When AgPdSbTe₃ (Pnma) is calculated with r2SCAN+rVV10, the energy above the convex hull is 64 meV per atom, the cohesive energy is 3.16 eV atom⁻¹, the density of states at the Fermi level is 0.15 per eV per atom, the band value of the electronic specific heat coefficient is 2.16 mJ/(mol K²), the crystallographic density D_x is 7.48 g/cm³ and the formation energy per atom including spin-orbit coupling is -0.163 eV atom⁻¹.

When Fe₂MnAl (P4/mmm) is calculated with r2SCAN, the energy above the convex hull is 141 meV per atom, the cohesive energy is 4.08 eV atom⁻¹, the density of states at the Fermi level is 0.52 per eV per atom, the band value of the electronic specific heat coefficient is 4.88 mJ/(mol K²) and the crystallographic density D_x is 6.26 g/cm³.

When LaFeNi (Imma) is calculated with r2SCAN, the energy above the convex hull is 179 meV per atom, the cohesive energy is 4.41 eV atom⁻¹, the density of states at the Fermi level is 0.76 per eV per atom, the band value of the electronic specific heat coefficient is 5.37 mJ/(mol K²) and the crystallographic density D_x is 8.05 g/cm³.

We ran r2SCAN on CaAgSn (P-6m2) and found that its energy above the convex hull is 0.0 meV per atom, its cohesive energy is 3.30 eV atom⁻¹, its density of states at the Fermi level is 0.23 per eV per atom, its band value of the electronic specific heat coefficient is 1.59 mJ/(mol K²), its crystallographic density D_x is 6.01 g/cm³ and its formation energy per atom including spin-orbit coupling is -0.565 eV atom⁻¹.

When Ti₂WPt (P4/mmm) is calculated with r2SCAN, the energy above the convex hull is 39 meV per atom, the cohesive energy is 6.33 eV atom⁻¹, the density of states at the Fermi level is 0.65 per eV per atom, the band value of the electronic specific heat coefficient is 6.12 mJ/(mol K²), the crystallographic density D_x is 12.58 g/cm³ and the formation energy per atom including spin-orbit coupling is -0.559 eV atom⁻¹.

We ran r2SCAN on Sc3Pt3Zn2 (P63/mcm) and found that its energy above the convex hull is 87 meV per atom, its cohesive energy is 5.01 eV atom⁻¹, its density of states at the Fermi level is 0.59 per eV per atom, its band value of the electronic specific heat coefficient is 11.04 mJ/(mol K²), its crystallographic density D_x is 9.90 g/cm³ and its formation energy per atom including spin-orbit coupling is -0.984 eV atom⁻¹.

When GaAl5N5P (R3) is calculated with PET-OMAD-S (machine-learned potential), the lowest zone-center optical phonon frequency (negative if imaginary) is 168.9 cm-1, the mean coefficient of linear thermal expansion at T = 300 K is 3.623 10⁻⁶/K, the macroscopic Grüneisen parameter at 300 K is 0.738, the heat capacity C_p at 300 K is 205.9 J/(mol K) and the absolute entropy at 298.15 K is 163.6 J/(mol K).

We ran r2SCAN on ordered Hf₀.₅Zr₀.₅B₂ (P6/mmm) and found that its absolute entropy at 298.15 K is 38.82 J/(mol K).